Task: estimate the r2SCAN with spin-orbit coupling result for vacancy-ordered double perovskite dipotassium hexachloropalladate (Fm-3m).
Answer: r2SCAN spin splitting at the conduction band minimum 0.000 meV, r²SCAN spin-splitting energy ΔE at the VBM 0.000 meV, Δ_SO (r2SCAN+SOC) 0.068 eV, linear-in-k spin-splitting parameter of the conduction band edge from r²SCAN 0.00 eV Å and coefficient of the k-linear term in the valence-band-edge spin splitting calculated with r2SCAN 0.00 eV Å

Q: What does r2SCAN with spin-orbit coupling give for Tl3NbSe4 (I-43m)?
A: The r2SCAN spin splitting at the conduction band minimum is 0.000 meV, the proportion of spin along one axis at the top of the valence band (r2SCAN meta-GGA) is 100 %, the r²SCAN spin-splitting energy ΔE at the VBM is 13 meV and the α_R (CBM, r2SCAN) is 0.00 eV Å.

Q: What does r2SCAN with spin-orbit coupling give for Cs₂PtI₆ (cesium hexaiodoplatinate(IV)) (Fm-3m)?
A: The r2SCAN spin splitting at the conduction band minimum is 0.000 meV, the r²SCAN spin-splitting energy ΔE at the VBM is 0.000 meV, the linear-in-k spin-splitting parameter of the conduction band edge from r²SCAN is 0.00 eV Å and the coefficient of the k-linear term in the valence-band-edge spin splitting calculated with r2SCAN is 0.00 eV Å.

Task: estimate the r2SCAN with spin-orbit coupling result for NaSn₂SbS₄ (Cm).
Answer: r2SCAN spin splitting at the conduction band minimum 116 meV, proportion of spin along one axis at the top of the valence band (r2SCAN meta-GGA) 93 %, r²SCAN spin-splitting energy ΔE at the VBM 13 meV, Rashba parameter at the VBM (r2SCAN) 0.52 eV Å and valley splitting energy at the top of the valence band with the r2SCAN meta-GGA 0.000 meV